Calculated properties

Calculations on hole-type charge carriers in monoclinic AgBO2 (Cc) with r²SCAN+SOC yield a maximum PF/τ at room temperature of 9.0 ×10¹⁰ W/(m K² s), a maximum PF/τ at 600 K of 19 ×10¹⁰ W/(m K² s) and a maximum PF/τ at 900 K of 28 ×10¹⁰ W/(m K² s).